DFT results

| Crystal | Symmetry | Case | Method | Remark | Result |
|---|---|---|---|---|---|
| CaBe2Ge2-type LaNi2As2 | - | (112) facet | RPBE | on (112), next to La and Ni | DFT-RPBE CO dissociation barrier starting from the gas-phase molecule 1.45 eV; dissociation barrier of adsorbed CO (RPBE) 2.80 eV; transition-state energy E_TS for dissociative adsorption of CO with the RPBE functional 1.45 eV |
| Zr4O | R-3 | (10-10) surface | DFT-PBEsol | - | E_surf 1.99 J m⁻² |
| Zn6S5Te | Cm | - | DFT-HSE06 | - | lowest Γ-point phonon frequency excluding acoustic modes (imaginary reported as negative) 49.74 cm⁻¹ |
| Ag4Au3In2 | P-1 | - | DFT-r2SCAN | - | real part of the dielectric constant at a wavelength of 633 nm -18; ε″(633 nm) 14 |